## Mg5O6H2 (P-3m1)
r2SCAN+rVV10 shifted to the HSE06 gap results
refractive index at 589 nm (across c): 1.65
refractive index at 589 nm (along c): 1.67

## Al3Pd12Sb (P4/mmm)
DFT (r2SCAN) results
nearest neighbours (Pd–Al): 2.70 Å
nearest neighbours (Pd–Pd): 2.73 Å
nearest neighbours (Pd–Sb): 2.77 Å

## amorphous silicon-nitrogen-oxygen (36.4 at.% Si, 18.2 at.% N and 45.5 at.% O), Ge_Si center, avg. over sites
hybrid DFT (HSE06) results
remark: this method missed its lab check in oxides; a learned potential made the glass; HSE06 spreads holes too much in silica; only 1 of 6 sites gave a value
vertical level above valence band (charge +1 to 0): 1.28 eV
vertical level below conduction band (charge +1 to 0): 3.80 eV
vertical level above valence band (charge 0 to +1): -0.83 eV
vertical level below conduction band (charge 0 to +1): 5.91 eV
vertical level above valence band (charge 0 to -1): 6.15 eV
vertical level below conduction band (charge 0 to -1): -0.45 eV

## Cs4MnAs2S8 (P-1)
r2SCAN + spin-orbit coupling results
magnetic anisotropy constant: 0.0068 MJ/m³
magnetic anisotropy energy: 0.020 meV per magnetic atom

## junction between AlxGa1−xN (x = 0.125) and GaN, pseudomorphic on AlN(0001)
HSE06 + spin-orbit coupling results
electron barrier from the first layer into the second: -0.143 eV
calculated first layer's gap: 3.58 eV
calculated second layer's gap: 3.32 eV

## Mg16CaBa2 (R3m)
DFT (r2SCAN) results
states at the Fermi level: 0.54 per eV per atom

## ordered Mg0.5Zn0.5Ag (I-4m2)
DFT (r2SCAN) results
wavelength (dip in reflectance): 530 nm
reflectance (dip in reflectance): 70 %

## PrAlO3 (R-3c)
DFT (r2SCAN) results
energy of formation: -3.58 eV per atom

## BaPbCr2O5 (P2)
PET-OMat, harmonic, on a structure that the potential relaxed and DFT didn't results
lowest optical phonon at Γ (negative if imaginary) by a learned potential: 12 cm⁻¹
highest phonon at Γ without the LO shift by a learned potential: 610 cm⁻¹
lowest phonon among the waves that double the cell (negative if imaginary) by a learned potential: 5 cm⁻¹
most imaginary phonon (negative, or 0 if there is none) by a learned potential: 0 cm⁻¹
top of the phonon spectrum by a learned potential: 623 cm⁻¹
mean phonon frequency by a learned potential: 315 cm⁻¹

## Hf3Co2Si4 (C2/m), (110) facet, 14.2 Å thick film
DFT (r2SCAN) results
mean distance to the nearest neighbour: 2.368 Å
distance between the film's outermost nuclei: 12.99 Å
shortest distance between two atoms: 2.160 Å

## AlPd2 (Pnma)
DFT (r2SCAN) results
remark: metallic, and in good metals electrons carry most of the heat
bulk over shear modulus: 3.06
longitudinal sound speed: 5.20 km/s
transverse sound speed: 2.48 km/s
mean sound speed: 2.79 km/s
Debye temperature: 342 K
minimum lattice thermal conductivity: 0.96 W/(m K)

## AgNaAs2 (Pna21)
DFT (r2SCAN) results
volume: 22.5 Å³ per atom

## Cu2ZnGeTe3.75S0.25 (I-4), disordered solid solution
hybrid DFT (HSE06) results
calculated band gap with spin-orbit coupling: 0.51 eV
calculated least direct gap: 0.78 eV
calculated gap bowing: 0.73 eV
bowing with spin-orbit coupling: -0.23 eV

## AgPdRh2Sc4 (R-3m)
DFT (r2SCAN) results
states at the Fermi level: 0.57 per eV per atom

## Os(0001) bonded to ilmenite-structured MgTiO3(10−14)
r2SCAN+rVV10 results
spacing: 1.85 Å

## trisilver arsenate (Ag3AsO4) (R3c)
DFT (r2SCAN) results
remark: without LO-TO splitting
top optical phonon: 799 cm⁻¹